First-principles data

Sc-Hf-Ni-Sn compound ScHfNi2Sn2 (space group P3m1, no. 156) by r2SCAN => calculated bandgap energy 0.00 eV
silver manganese chromium sulfide (Ag2MnCr2S6) (space group C2/m, no. 12) by r2SCAN => calculated bandgap energy 0.77 eV
Zr4GeC2S(11-20) surface (space group P-6m2, no. 187), 6.7 Å film by r2SCAN => calculated bandgap energy 0.00 eV
hafnium tungsten beryllium carbide (HfW2Be2C4) (space group R-3m, no. 166), no spin by HSE06 => calculated bandgap energy 0.00 eV
Co(PO4)(OH) (space group P-1, no. 2) by HSE06 => calculated bandgap energy 2.04 eV
Ga5AlPBi5 (space group P3m1) by LDA => calculated bandgap energy 0.00 eV
C13H14F2N6O2 (space group P-1, no. 2) by HSE06 => calculated bandgap energy 5.34 eV
potassium hexafluorotitanate (space group P63mc, no. 186) by r2SCAN => calculated bandgap energy 5.54 eV
FeTiSbO6 (space group P42nm) by r2SCAN+U => calculated bandgap energy 2.16 eV
K2AgAsBr6 (space group R-3, no. 148) by HSE06 => calculated bandgap energy 1.91 eV
orthorhombic calcium zirconate, -1.6% uniaxial strain along [010] by HSE06 => calculated bandgap energy 5.55 eV
VTe2H (space group R3m, no. 160), two-dimensional crystal, 2 layers by r2SCAN => calculated bandgap energy 0.97 eV
GeSe2 (space group I-42d) by evGW@r2SCAN => calculated bandgap energy 3.36 eV [experimental value: GeSe2 (amorphous): optical gap = 2.24 eV (298 K, approximate)]
Co-Ni compound Co4Ni (space group Immm, no. 71) by PBEsol+DMFT => calculated bandgap energy 0.00 eV
HfPt2Se3Te3 (space group Cm, no. 8) by MS1 => calculated bandgap energy 0.26 eV
Y3Pd3CdIn2 (space group Amm2) by PBEsol => calculated bandgap energy 0.00 eV
AgZnSeH (space group R-3m, no. 166), on the lattice of NaZnSeH by HSE06 => calculated bandgap energy 2.28 eV
AgNCO (space group P21/m, no. 11), at 3 GPa by GW (G0W0 from PBE) => calculated bandgap energy 4.81 eV
C11H14Cl3NO6 (space group P21, no. 4) by HSE06 => calculated bandgap energy 5.49 eV
Sc6TeSe (space group Amm2), +3% biaxial strain in the (001) plane, other dimensions held by rMS-RPBEl => calculated bandgap energy 0.00 eV
Y-Sc-Al compound Y5ScAl3 (space group P-62m, no. 189) by r2SCAN => calculated bandgap energy 0.00 eV
silver bismuth ruthenium oxide (AgBi2RuO6) (space group R3, no. 146) by HSE06 => calculated bandgap energy 1.68 eV
Sc-Cu compound Sc4Cu3 (space group R-3m, no. 166), on the lattice of Sc4Ir3 by HSE06 => calculated bandgap energy 0.00 eV
rubidium calcium tin selenide (Rb2CaSn2Se4) (space group C2/m, no. 12), (100) face, 7.7 Å film by r2SCAN => calculated bandgap energy 1.76 eV